Simulation summary

According to r2SCAN, VCrCo2 (#123) has a mean ε2 over 800–2500 nm (interband only, no Drude term) of 30.
According to r2SCAN, antifluorite diberyllium boride has a mean ε2 over 800–2500 nm (interband only, no Drude term) of 12.
At the r2SCAN level, Ti2NbRu (#123) shows a mean ε2 over 800–2500 nm (interband only, no Drude term) of 42.
At the r2SCAN level, Ti7NbN8 (Fm-3m) shows a mean ε2 over 800–2500 nm (interband only, no Drude term) of 14.
At the r2SCAN level, TiNiP (P21/m) shows a mean ε2 over 800–2500 nm (interband only, no Drude term) of 30.
According to r2SCAN, NbFeRh2 (P4/mmm) has a mean ε2 over 800–2500 nm (interband only, no Drude term) of 22.
At the r2SCAN level, NbIrZn (Cmcm) shows a mean ε2 over 800–2500 nm (interband only, no Drude term) of 27.
At the r2SCAN level, Ag8Te2S (#12) shows a mean ε2 over 800–2500 nm (interband only, no Drude term) of 14.
According to r2SCAN, TaVMo2B4 (#38) has a mean ε2 over 800–2500 nm (interband only, no Drude term) of 36.
At the r2SCAN level, Zr2BeAs (#11) shows a mean ε2 over 800–2500 nm (interband only, no Drude term) of 20.
At the r2SCAN level, Y3Al3Sn2 (#63) shows a mean ε2 over 800–2500 nm (interband only, no Drude term) of 36.
According to r2SCAN, Y4Ge2SeS (#10) has a mean ε2 over 800–2500 nm (interband only, no Drude term) of 13.
According to r2SCAN, Ta8VGa2 (#12) has a mean ε2 over 800–2500 nm (interband only, no Drude term) of 51.
At the r2SCAN level, NbCo8 (#139) shows a mean ε2 over 800–2500 nm (interband only, no Drude term) of 52.
At the r2SCAN level, Dy3InN (Pm-3m) shows a mean ε2 over 800–2500 nm (interband only, no Drude term) of 3.9.
According to r2SCAN, La2ZrNi9 (#166) has a mean ε2 over 800–2500 nm (interband only, no Drude term) of 53.
According to r2SCAN, Y3GeS2 (P-3m1) has a mean ε2 over 800–2500 nm (interband only, no Drude term) of 9.0.
At the r2SCAN level, Zr4WZn3 (#123) shows a mean ε2 over 800–2500 nm (interband only, no Drude term) of 33.
According to r2SCAN, LaZrGe (#139) has a mean ε2 over 800–2500 nm (interband only, no Drude term) of 22.
At the r2SCAN level, Ta2NbRh (#131) shows a mean ε2 over 800–2500 nm (interband only, no Drude term) of 59.
According to r2SCAN, ordered ScSb0.75As0.25 (#65) has a mean ε2 over 800–2500 nm (interband only, no Drude term) of 12.
At the r2SCAN level, Ca2Co2RhIr2B4 (Fmmm) shows a mean ε2 over 800–2500 nm (interband only, no Drude term) of 25.
At the r2SCAN level, Ca3RhAl3Si2 (#189) shows a mean ε2 over 800–2500 nm (interband only, no Drude term) of 17.
According to r2SCAN, BaRh2In (#194) has a mean ε2 over 800–2500 nm (interband only, no Drude term) of 20.
According to r2SCAN, Ti6CP2 (#12) has a mean ε2 over 800–2500 nm (interband only, no Drude term) of 29.
At the r2SCAN level, ScHf2Ni4Ge4 (#71) shows a mean ε2 over 800–2500 nm (interband only, no Drude term) of 24.
At the r2SCAN level, Ti2PdC (#194) shows a mean ε2 over 800–2500 nm (interband only, no Drude term) of 35.
At the r2SCAN level, BaZnGa2Ge (#44) shows a mean ε2 over 800–2500 nm (interband only, no Drude term) of 28.
At the r2SCAN level, Ba2Pt6SiP (#166) shows a mean ε2 over 800–2500 nm (interband only, no Drude term) of 28.
At the r²SCAN+rVV10 level, Ca2LaMgN (#123) shows a mean ε2 over 800–2500 nm (interband only, no Drude term) of 18.
According to r2SCAN, LaY2Au2Zn2Si4 (Immm) has a mean ε2 over 800–2500 nm (interband only, no Drude term) of 25.
According to r2SCAN, V2Fe3Rh3 (#47) has a mean ε2 over 800–2500 nm (interband only, no Drude term) of 36.